Simulation summary

[hybrid DFT (HSE06)] AgCdZn (P-6m2): elastic constant C13 = 32.46 GPa, elastic constant C33 = 132.3 GPa, elastic constant C44 = 15.57 GPa, Poisson's ratio (Hill average) = 0.331, longitudinal speed of sound in a polycrystal = 3.559 km/s, transverse speed of sound in a polycrystal = 1.791 km/s